Computed values

| Crystal | Space group | Theory | Remark | Result | observed |
|---|---|---|---|---|---|
| zinc blende Ge0.5Si0.5 | - | DFT-HSE06 | - | computed smallest direct gap 2.62 eV; bandgap calculated with spin–orbit coupling (SOC) 1.02 eV | Ge0.5Si0.5 (alloy, amorphous): optical gap = 1.43 eV (film, hydrogenated a-Si,Ge:H, about 50 at.% Ge, magnetron sputtered, Tauc plot) |
| C8H14ClGaN6S2 | P-1 | DFT-HSE06 | - | computed smallest direct gap 2.32 eV; bandgap calculated with spin–orbit coupling (SOC) 2.27 eV | - |
| CF6NS3Sb | P-1 | r2SCAN+rVV10 | - | computed smallest direct gap 0.80 eV; bandgap calculated with spin–orbit coupling (SOC) 0.80 eV | - |
| CsSe3TbZn | Cmcm | DFT-HSE06 | 4f levels left out | computed smallest direct gap 3.06 eV | - |
| Cl7InMg2Rb2 | I4/mmm | DFT-HSE06 | - | computed smallest direct gap 5.13 eV; bandgap calculated with spin–orbit coupling (SOC) 4.98 eV | - |
| FrNa2NbS4 | I-42m | DFT-HSE06 | - | computed smallest direct gap 3.16 eV; bandgap calculated with spin–orbit coupling (SOC) 3.07 eV; computed direct band gap with SOC 3.16 eV | - |
| C2H3ClCuN | Pnma | r2SCAN+rVV10 | - | computed smallest direct gap 3.14 eV | - |
| GaCr2VO6 | R3 | GW (G0W0 from r2SCAN) | - | computed smallest direct gap 1.82 eV; bandgap calculated with spin–orbit coupling (SOC) 1.78 eV; quasiparticle renormalization factor Z at the VBM 0.69; quasiparticle weight at the conduction band minimum 0.68 | - |
| Li2FeSiO4 | Pnma | DFT-HSE06 | - | computed smallest direct gap 3.74 eV | - |
| N6OOs2Sr6 | R-3 | DFT-HSE06 | - | computed smallest direct gap 0.52 eV | - |
| BaNbO(IO3)5 | Cc | DFT-HSE06 | - | computed smallest direct gap 4.30 eV; bandgap calculated with spin–orbit coupling (SOC) 4.23 eV; computed direct band gap with SOC 4.27 eV | band gap = 3.64 eV |
| Ga2O7Ti3 | P21/m | r2SCAN+U | - | computed smallest direct gap 1.48 eV | - |